First-principles data

C2/m Ni3Sn4(001) on R-3 In6WO12(11-20)
functional: r2SCAN+rVV10 with HSE06 band edges
remark: this method failed a lab check: a barrier's change between two metals on one substrate
Schottky barrier to the conduction band: 0.670 eV
Schottky barrier to the valence band: 3.05 eV

Ba2PbO4(112) with a Mo2C(101) overlayer
functional: r2SCAN+rVV10 with HSE06 band edges
remark: this method failed a lab check: a barrier's change between two metals on one substrate
Schottky barrier to the conduction band: -0.304 eV
Schottky barrier to the valence band: 2.71 eV

Pnma PdSi(111) on Fm-3m CaO(100), fit 2
functional: r2SCAN+rVV10 with HSE06 band edges
remark: this method failed a lab check: a barrier's change between two metals on one substrate
Schottky barrier to the conduction band: 1.76 eV
Schottky barrier to the valence band: 3.55 eV

In(101)/LaScO3(100)
functional: r2SCAN+rVV10 with HSE06 band edges
Schottky barrier to the conduction band: 2.12 eV

Rh2Si/Si(100) Schottky contact, with Te segregation
functional: r2SCAN with HSE06 band edges
remark: this method failed its lab check
Schottky barrier to the conduction band: 0.49 eV
Schottky barrier to the valence band: 0.63 eV

Ba3As2O8(0001) with a Ti3AlC(111) overlayer
functional: r2SCAN+rVV10 with HSE06 band edges
remark: this method failed a lab check: a barrier's change between two metals on one substrate
Schottky barrier to the conduction band: 1.03 eV
Schottky barrier to the valence band: 5.24 eV

cubic BN(110) with a cubic TaN(100) overlayer
functional: r2SCAN+rVV10 with HSE06 band edges
remark: this method failed a lab check: a barrier's change between two metals on one substrate
Schottky barrier to the conduction band: 3.42 eV
Schottky barrier to the valence band: 2.38 eV

Si2CN4(100) with a FeNi(100) overlayer
functional: r2SCAN+rVV10 with HSE06 band edges
remark: this method failed a lab check: a barrier's change between two metals on one substrate
Schottky barrier to the conduction band: 3.31 eV
Schottky barrier to the valence band: 2.46 eV

LaYO3(001) with a FeNi3(110) overlayer
functional: r2SCAN+rVV10 with HSE06 band edges
remark: this method failed a lab check: a barrier's change between two metals on one substrate
Schottky barrier to the conduction band: 2.84 eV
Schottky barrier to the valence band: 3.52 eV

CuGaS2(101) with a ScAl3(110) overlayer
functional: r2SCAN+rVV10 with HSE06 band edges
remark: this method failed a lab check: a barrier's change between two metals on one substrate
Schottky barrier to the conduction band: 1.16 eV
Schottky barrier to the valence band: 1.02 eV

Ta0.8Nd0.2O2.3/GaN
functional: r2SCAN with hybrid band edges
remark: a learned potential made the glass; this method failed a lab check: barrier for electrons; 4f levels left out
conduction band offset (Ta0.8Nd0.2O2.3 minus GaN): 1.526 eV

ScAu/AlGaSb2(001) Schottky contact
functional: r2SCAN with HSE06 band edges
remark: this method failed its lab check
Schottky barrier to the conduction band: 0.41 eV
Schottky barrier to the valence band: 0.44 eV

Ba3As14(011) with an α-W(110) overlayer
functional: r2SCAN+rVV10 with HSE06 band edges
remark: this method failed a lab check: a barrier's change between two metals on one substrate
Schottky barrier to the conduction band: 1.24 eV
Schottky barrier to the valence band: 0.51 eV

CuInTe2(110) with a TmIn3(110) overlayer
functional: r2SCAN+rVV10 with HSE06 band edges
remark: this method failed a lab check: a barrier's change between two metals on one substrate; 4f levels left out
Schottky barrier to the conduction band: 0.253 eV
Schottky barrier to the valence band: 0.578 eV

Tb on 4H-SiC(0001)
functional: r2SCAN with HSE06 band edges
remark: this method failed its lab check; 4f levels left out
Schottky barrier to the conduction band: 1.25 eV
Schottky barrier to the valence band: 1.88 eV
measured: Tb on SiC (3C): Schottky barrier for electrons = 0.35 eV (n-type, as-deposited contact)

AlF3(11-20) with a Mo3Ga(110) overlayer, coincidence cell 3
functional: r2SCAN+rVV10 with HSE06 band edges
remark: this method failed a lab check: a barrier's change between two metals on one substrate
Schottky barrier to the conduction band: 2.08 eV
Schottky barrier to the valence band: 8.66 eV

Cmcm YGe(010) on Fd-3m C(110), fit 2
functional: r2SCAN+rVV10 with HSE06 band edges
remark: this method failed a lab check: a barrier's change between two metals on one substrate
Schottky barrier to the conduction band: 4.39 eV
Schottky barrier to the valence band: 0.917 eV

Mg(0001) on Nb2O5(111) (B-type pentoxide structure)
functional: r2SCAN+rVV10 with HSE06 band edges
Schottky barrier to the conduction band: 0.23 eV

Er5Si3/Si(100) Schottky contact, with Pd segregation
functional: r2SCAN with HSE06 band edges
remark: this method failed its lab check; 4f levels left out
Schottky barrier to the conduction band: 0.29 eV
Schottky barrier to the valence band: 0.83 eV

I4/mmm TiAl3(112) on P41212 SiO2(101)
functional: r2SCAN+rVV10 with HSE06 band edges
remark: this method failed a lab check: a barrier's change between two metals on one substrate
Schottky barrier to the conduction band: 2.44 eV
Schottky barrier to the valence band: 5.12 eV

P63/mmc Hf2S(0001) on P312 SrGeTeO6(0001)
functional: r2SCAN+rVV10 with HSE06 band edges
remark: this method failed a lab check: a barrier's change between two metals on one substrate
Schottky barrier to the conduction band: 2.64 eV
Schottky barrier to the valence band: 2.61 eV

Pd substituting for Ti at the TiSi(010)/Si(110) interface, 1.59×10¹⁴ per cm²
functional: HSE06
remark: another sort of site lies lower; a nearly equal site gives another shift; an idealized interface; the same calculation in r2SCAN failed its lab check
electron SBH: 0.43 eV
hole barrier height: 0.72 eV

Cr3Ge on AlSb(110)
functional: r2SCAN with HSE06 band edges
remark: this method failed its lab check
Schottky barrier to the conduction band: 0.87 eV
Schottky barrier to the valence band: 0.70 eV

Rh(111)/PbWO4(101)
functional: r2SCAN+rVV10 with HSE06 band edges
Schottky barrier to the conduction band: 2.09 eV